First-principles data

r2SCAN predicts that NaAlSn2F8 (space group P-1) has an energy offset between the first and second valence bands of 0.38 eV.

r2SCAN predicts that Cu2CdO4 (space group I41/a) has an energy offset between the first and second valence bands of 0.23 eV.

r²SCAN+rVV10 predicts that CsCeAgS3 (space group Cmcm) has an energy offset between the first and second valence bands of 0.00 eV.

r²SCAN+rVV10 predicts that Rb2AgTaS4 (space group Fddd) has an energy offset between the first and second valence bands of 0.00 eV.

r2SCAN gives Sr6Sb2O11 (space group P1) an energy offset between the first and second valence bands of 0.00 eV.

r²SCAN+rVV10 gives K3InSe3 (space group C2/m) an energy offset between the first and second valence bands of 0.05 eV.

r²SCAN+U gives FrK2VO4 (space group I-42m) an energy offset between the first and second valence bands of 0.00 eV.

r²SCAN+rVV10 predicts that C21H23NO5S (space group P1) has an energy offset between the first and second valence bands of 0.04 eV.